Simulation summary

Crystal	Symmetry	System	Functional	Remark	Result
orthorhombic CuCoNiS4	Imma	-	HSEsol	-	density of electronic states g(E) within roughly 0.4 eV on either side of the Fermi level 0.138 states/eV per atom
trigonal Ta4WTiC6	P3m1	niobium on the tantalum site (NbTa) (site 2 of 4), 1 in 16	r2SCAN+SOC	doubtful: the cells may differ in a second way, such as a distortion that only some of them made, so their differences needn't come from the stated change	density of electronic states g(E) within roughly 0.4 eV on either side of the Fermi level 0.297 states/eV per atom
rock-salt InAs	Fm-3m	-	rSCAN	-	density of electronic states g(E) within roughly 0.4 eV on either side of the Fermi level 0.497 states/eV per atom
trigonal NbWIrO9	P3	-	GAM	-	density of electronic states g(E) within roughly 0.4 eV on either side of the Fermi level 0.402 states/eV per atom
tetragonal CaIn2Ga2	I4/mmm	neutral indium vacancy defect (VIn), 25-atom cell	DFT-r2SCAN	-	density of electronic states g(E) within roughly 0.4 eV on either side of the Fermi level 0.295 states/eV per atom
monoclinic MoReS2Te2	Cm	+3.6% shear strain between [001] and [010]	HSE06+D3(BJ)	-	density of electronic states g(E) within roughly 0.4 eV on either side of the Fermi level 0.161 states/eV per atom
HfZn3	I4/mmm	-	r2SCAN+SOC	-	density of electronic states g(E) within roughly 0.4 eV on either side of the Fermi level 0.294 states/eV per atom
Fe5Ni6Al	Immm	-	BLYP	-	density of electronic states g(E) within roughly 0.4 eV on either side of the Fermi level 0.804 states/eV per atom; spin polarization around the Fermi energy -35.46 %; largest on-site spin moment 2.575 μB
InB7P6As2	P3m1	+1.6% biaxial strain in the (0001) plane	r2SCAN+D3(BJ)	-	density of electronic states g(E) within roughly 0.4 eV on either side of the Fermi level 0.109 states/eV per atom; strain energy Es 7.861 meV/atom; mean in-plane stress (negative in compression) 5.796 GPa
tetragonal MgLa2CBi	P4/mmm	-	DFT-r2SCAN	doubtful	density of electronic states g(E) within roughly 0.4 eV on either side of the Fermi level 0.455 states/eV per atom
Hf4NiPd7Zn4	P-43m	on the lattice of Hf4NiPd7Sn4	MGGAC	-	density of electronic states g(E) within roughly 0.4 eV on either side of the Fermi level 0.610 states/eV per atom
orthorhombic Sc3PtC	Imma	neutral platinum on the scandium site (PtSc) (15-fold site), 30-atom cell	DFT-HSE06	-	density of electronic states g(E) within roughly 0.4 eV on either side of the Fermi level 0.471 states/eV per atom
ScTe3	-	neutral tellurium vacancy defect (VTe) (6-fold site) in a sheet, 32-atom cell	DFT-PBEsol	-	density of electronic states g(E) within roughly 0.4 eV on either side of the Fermi level 0.291 states/eV per atom
monoclinic Zr3TaWC5	Cm	-	DFT-PBEsol	-	density of electronic states g(E) within roughly 0.4 eV on either side of the Fermi level 0.272 states/eV per atom
hexagonal MgNi2Te3	P6_322	+1.6% biaxial strain in the (0001) plane	WC	-	density of electronic states g(E) within roughly 0.4 eV on either side of the Fermi level 0.638 states/eV per atom
Heusler FeCo2Ge	Fm-3m	manganese on the germanium site (MnGe), 1 in 8	vdW-DF2	-	density of electronic states g(E) within roughly 0.4 eV on either side of the Fermi level 1.109 states/eV per atom; spin polarization around the Fermi energy -60.44 %; net spin magnetic moment per cell 47.71 μB; largest on-site spin moment 3.324 μB
trigonal Pd9Al2Cd	P-3m1	-	DFT (LDA)	-	density of electronic states g(E) within roughly 0.4 eV on either side of the Fermi level 0.788 states/eV per atom
Ca2TaIr4Ga3	C222	Hg substituting for Ga (4-fold site), 1 in 9	DFT-PBEsol	doubtful: it relaxed to a cell whose proportions differ from the given one's by over 8%	density of electronic states g(E) within roughly 0.4 eV on either side of the Fermi level 0.510 states/eV per atom
triclinic Y6Ge2Se3S	P-1	neutral yttrium vacancy defect (VY) (next to 1 Ge, 2 S and 3 Se), 36-atom cell	r2SCAN+SOC	-	density of electronic states g(E) within roughly 0.4 eV on either side of the Fermi level 0.218 states/eV per atom
tetragonal Hf2VPd9	P4/mmm	-	vdW-DF	-	density of electronic states g(E) within roughly 0.4 eV on either side of the Fermi level 0.425 states/eV per atom; spin polarization around the Fermi energy 78.38 %; largest on-site spin moment 1.714 μB
tetragonal Hf8NiGe3	P422	+1.5% shear strain between [100] and [001]	DFT-PBEsol	-	density of electronic states g(E) within roughly 0.4 eV on either side of the Fermi level 0.802 states/eV per atom; strain energy Es 1.005 meV/atom; τ_shear 1.194 GPa
rhombohedral BaCuZn2	R-3m	neutral zinc self-interstitial (Zn(i)), 32-atom cell	DFT-r2SCAN	-	density of electronic states g(E) within roughly 0.4 eV on either side of the Fermi level 0.534 states/eV per atom
orthorhombic Ag3Pd5	Imm2	-	AM05	-	density of electronic states g(E) within roughly 0.4 eV on either side of the Fermi level 0.966 states/eV per atom
tetragonal Mo3B2	P4/mbm	lithium on the molybdenum site (LiMo) (12-fold site), 1 in 18	DFT-r2SCAN	-	density of electronic states g(E) within roughly 0.4 eV on either side of the Fermi level 0.444 states/eV per atom
trigonal TaW3S5Te3	P3m1	-1.5% biaxial strain in the (0001) plane	r2SCAN+D3(BJ)	-	density of electronic states g(E) within roughly 0.4 eV on either side of the Fermi level 0.215 states/eV per atom; strain energy Es 7.242 meV/atom; mean in-plane stress (negative in compression) -3.769 GPa
orthorhombic Fe2CoNiGe8	Immm	-1.6% biaxial strain in the (010) plane	AM05	-	density of electronic states g(E) within roughly 0.4 eV on either side of the Fermi level 0.429 states/eV per atom; spin polarization around the Fermi energy 10.96 %; largest on-site spin moment 0.425 μB
Au2ZnIn3	Pn-3m	on the lattice of Au2Al3Zn	WC	doubtful	density of electronic states g(E) within roughly 0.4 eV on either side of the Fermi level 0.323 states/eV per atom
SnIn4Te7	P-3m1	-	r2SCAN+rVV10	-	density of electronic states g(E) within roughly 0.4 eV on either side of the Fermi level 0.291 states/eV per atom
Cr3Si-type Mo3Sn	-	aluminum on the molybdenum site (AlMo), 1 in 24	HISS	-	density of electronic states g(E) within roughly 0.4 eV on either side of the Fermi level 0.414 states/eV per atom
orthorhombic LaYNi2Au	Pmma	2 + 2 superlattice	DFT-PBEsol	-	density of electronic states g(E) within roughly 0.4 eV on either side of the Fermi level 0.733 states/eV per atom
tetragonal MgLa2Y	P4mm	neutral lanthanum vacancy defect (VLa) (next to 8 La and 4 Mg), 32-atom cell	DFT (LDA)	-	density of electronic states g(E) within roughly 0.4 eV on either side of the Fermi level 1.220 states/eV per atom
tetragonal Ti2Nb5Mo	I4/mmm	hafnium on the niobium site (HfNb) (14-fold site), 1 in 20	DFT-PBEsol	-	density of electronic states g(E) within roughly 0.4 eV on either side of the Fermi level 1.442 states/eV per atom